Simulation summary

We ran r2SCAN+D4 on LuSI (space group Pmmn) and found that its volume is 32.9 Å³/atom.

When silver subfluoride (Ag2F) (space group P-3m1) (+2% uniaxial strain along [1-100], other dimensions held) is calculated with DFT (r2SCAN), the lowest optical phonon at the zone centre (negative if imaginary) is 78.04 cm⁻¹.

We ran DFT (r2SCAN) on RbB2F7 (space group P1, #1) and found that its electronic permittivity is 1.84.

We ran PBE+D3(BJ) on WSeTe (space group R3m) and found that its mean electron mass is 0.43 m_e.

When Zr3RhIr2Sn3 (space group P-6, #174) is calculated with DFT (r2SCAN), the volume is 19.3 Å³/atom.

We ran DFT (r2SCAN) on VZrC2 (space group P-6m2) and found that its lowest optical phonon at the zone centre (negative if imaginary) is 269.9 cm⁻¹, its resistivity from phonons at 300 K (in the basal plane) is 62.09 μΩ cm, its resistivity from phonons at 300 K (along c) is 18.31 μΩ cm, its electron-phonon coupling constant λ is 0.373 and its electrons' mean free path at 300 K is 5.315 nm.

We ran PBE+D3(BJ) on a two-dimensional crystal of La2PI2 (space group P-3m1, #164) (1L nanosheet) (remark: doubtful) and found that its cleavage energy is 0.26 J/m2.

When NaCaIBr2 (space group P-1, #2) is calculated with r2SCAN+rVV10, the calculated least direct gap is 4.80 eV.

We ran hybrid DFT (HSE06) on CsAsOF4 (space group P21/c) and found that its calculated least direct gap is 6.46 eV.

We ran PET-OMat-S (machine-learned potential) on InAl2NAs2 (space group I-4m2, #119) (biaxially strained by +1% in the (001) plane) and found that its volume is 19.8 Å³/atom.

We ran r2SCAN+rVV10 on Ge2TeSe (space group R3m, #160) and found that its net moment is 0.00 μB/atom.

We ran r2SCAN+rVV10 on RbCrCl3 (space group C2/c) and found that its volume is 25.7 Å³/atom.

We ran at 0 K, r2SCAN on Rb2MoO3(SeO3) (space group R3m) and found that its largest clamped Pockels coefficient r is 21.21 pm/V, its clamped n³r in the best direction is 137.1 pm/V and its largest clamped n³r over the permittivity along the field is 10.27 pm/V.

We ran DFT (r2SCAN) on BeInAlTe4 (space group I-4, #82) and found that its density is 5.04 g/cm³, its energy above competing phases is 0 meV/atom and its cohesive energy is 3.19 eV/atom.

When ScGaAlN3 (space group P3m1, #156) is calculated with PET-OMAD-S (machine-learned potential), the energy of formation is -1.17 eV/atom.

When InCuO2 (space group R-3m, #166) (constrained to the ScCuO2 lattice) is calculated with PBE0, the calculated band gap is 2.86 eV.